Computed values

Task: estimate the DFT (LDA) result for BaSb2O6 (P-31m).
Answer: unit cell volume 137.0 Å³ and number of atoms in the cell 9

Task: estimate the PET-OMat-S (machine-learned potential) result for GaAlN2 (P4/mmm).
Answer: unit cell volume 36.38 Å³ and number of formula units Z 1

Task: estimate the DFT-r2SCAN result for HfZrTiNi4As3P (Pm).
Answer: unit cell volume 165.7 Å³ and number of atoms in the cell 11

Task: estimate the DFT (LDA) result for CsRb4I5 (Immm).
Answer: unit cell volume (20 atoms) 936.2 Å³

Task: estimate the r2SCAN+rVV10 result for Cu2Cl3 (Imm2).
Answer: unit cell volume 210.4 Å³ and number of atoms in the cell 10

Q: What does r2SCAN+rVV10 give for rock-salt SiC (Fm-3m)?
A: The unit cell volume (8 atoms) is 65.08 Å³ and the volume per atom is 8.135 Å³.

Task: estimate the PET-MAD-S 1.6 (machine-learned potential) result for NaCuSnN2 (P-4m2).
Answer: unit cell volume 77.14 Å³ and number of formula units Z 1

Task: estimate the DFT-PBEsol result for SnO2 (P3121).
Answer: unit cell volume 149.8 Å³ and number of formula units Z 3

Q: What does DFT-PBE give for RhPt4Ga2Si (Pbam)?
A: The unit cell volume is 238.4 Å³ and the number of atoms in the cell is 16.

Task: estimate the HSE06+D3(BJ) result for CH4N2Se (P4/nmm).
Answer: unit cell volume (Z = 2) 189.3 Å³

Task: estimate the PBE+U result for FeCo2F9 (P1).
Answer: unit cell volume (24 atoms) 317.8 Å³

Task: estimate the DFT-HSE06 result for Ca3Nb2O8 (R-3m).
Answer: unit cell volume (hexagonal axes) 565.5 Å³, number of formula units Z 3 and volume per atom 14.50 Å³

Q: What does RPBE give for body-centered cubic Li?
A: The unit cell volume (2 atoms) is 41.37 Å³.

Task: estimate the MACE-MPA-0 (machine-learned potential) result for Cu2PbGeO4 (P-3m1).
Answer: unit cell volume 114.3 Å³, number of formula units Z 1 and volume per atom 14.29 Å³

Q: What does PET-OMAD-S (machine-learned potential) give for MoRhPt (I4mm)?
A: The unit cell volume is 86.91 Å³ and the number of atoms in the cell is 6.

Task: estimate the DFT-r2SCAN result for niccolite (NiAs).
Answer: unit cell volume 56.27 Å³, number of atoms in the cell 4 and volume per atom 14.07 Å³

Task: estimate the DFT-r2SCAN result for HfTiCu (I4mm).
Answer: unit cell volume (Z = 2) 101.1 Å³

Q: What does PET-MAD-S 1.6 (machine-learned potential) give for L21 ScPd2Al?
A: The unit cell volume is 255.0 Å³ and the number of atoms in the cell is 16.

Q: What does PET-OMat-S (machine-learned potential) give for orthorhombic LaScO3 (Pnma)?
A: The unit cell volume (20 atoms) is 271.4 Å³.

Q: What does rev-vdW-DF2 give for ZrTiSe4 (C2/m)?
A: The unit cell volume is 284.9 Å³ and the number of formula units Z is 2.

Task: estimate the optPBE-vdW result for In2Sc3N5 (R3m).
Answer: unit cell volume (hexagonal axes) 458.6 Å³, number of atoms in the cell 30 and volume per atom 15.29 Å³

Q: What does GFN1-xTB (tight binding) give for WMoS4 (P2/m)?
A: The unit cell volume is 102.9 Å³, the number of formula units Z is 1 and the volume per atom is 17.15 Å³.

Q: What does DFT-r2SCAN give for Zr6FeGa2 (P-62m)?
A: The unit cell volume is 179.2 Å³ and the number of formula units Z is 1.

Task: estimate the DFT-r2SCAN result for Sn6STe5 (P-3m1).
Answer: unit cell volume (Z = 1) 370.3 Å³ and volume per atom 30.86 Å³

Task: estimate the rev-vdW-DF2 result for SbB2N3 (Cmcm).
Answer: unit cell volume (24 atoms) 268.7 Å³

Q: What does DFT-r2SCAN give for Mg2MnCuSi2 (P4/nmm)?
A: The unit cell volume (Z = 2) is 193.4 Å³.

Task: estimate the DFT-r2SCAN result for Al2(CN2)C (P-4m2).
Answer: unit cell volume 73.32 Å³ and number of atoms in the cell 6

Task: estimate the DFT-PBE result for Na2Nb3B10 (P6/mmm).
Answer: unit cell volume (15 atoms) 152.8 Å³

Task: estimate the vdW-DF-cx result for Sc2F3Br3 (R3).
Answer: unit cell volume (hexagonal axes) 531.0 Å³ and number of formula units Z 3

Q: What does r2SCAN+U give for FeF2 (I41/amd)?
A: The unit cell volume (Z = 4) is 185.6 Å³.

Task: estimate the DFT-r2SCAN result for MnRh14Zn (Amm2).
Answer: unit cell volume 439.4 Å³ and number of atoms in the cell 32

Task: estimate the Stillinger-Weber (force field) result for Zn2Hg2SSeTe2 (Pmm2).
Answer: unit cell volume 217.5 Å³ and number of atoms in the cell 8